Calculated properties

Ti$_2$NAs (space group P6$_3$/mmc) (at the lattice parameters of Ti$_2$NP) was studied in DFT-r2SCAN, where its resistivity ρ at 300 K equals 22.3 μΩ·cm.
CaPd2SiAs (space group I4mm) was studied in DFT-PBEsol, where its resistivity ρ at 300 K equals 27.4 μΩ·cm.